| crystal | symmetry | system | functional | Sommerfeld coefficient γ [mJ/(mol K²)] |
|---|---|---|---|---|
| FeCr₂S₄ | No. 12 | (001) plane strained biaxially by -2.4% | PBEsol+DMFT | 16.667 |